DFT results

Al2 Ta1 W1 in P4/mmm, #123 by PBEsol -> minimum optical phonon frequency ω_min at the Γ point (imaginary modes negative) 75.01 cm-1
Cd1 Pb1 Se2 in R-3m, #166 by PBEsol -> minimum optical phonon frequency ω_min at the Γ point (imaginary modes negative) 62.30 cm-1